Computed values

compound & space group & functional & remark & total spin moment [μB per formula unit] \\
\hline
MnCuNi2Al4 & P4/mmm & hybrid DFT (HSE06) & another spin order may be lower & 3.14 \\
scheelite-type CaZnF$_4$ & - & r²SCAN0 & - & 0.00 \\
Zn$_2$SeS & Pca2$_1$ & r²SCAN+rVV10 & - & 0.00 \\
cesium copper gallium telluride (Cs$_4$CuGaTe$_4$) & P$\bar{1}$ & r²SCAN+rVV10 & - & 0.00 \\
InSeBr & Pmn2$_1$ & r²SCAN+rVV10 & - & 0.00 \\
Be$_2$PN$_3$ & Cmc2$_1$ & hybrid DFT (HSE06) & - & 0.00 \\
Mg-Rh-Cu compound MgRhCu$_4$ & Cmmm & DFT (PBE) & - & 0.00 \\
LiLaGdSbTe$_2$ & Cmcm & DFT (r2SCAN) & - & 0.00 \\
MgPTe3 & R-3 & DFT (r2SCAN) & - & 0.00 \\
erbium manganese silicide (ErMnSi) & Pnma & DFT (r2SCAN) & 4f moments left out & 0.00 \\
KZnPS$_4$ & I$\bar{4}$ & r²SCAN+rVV10 & - & 0.00 \\
copper nickel oxide (Cu$_2$NiO$_3$) & Pmmn & r²SCAN+U+rVV10 & - & 0.00 \\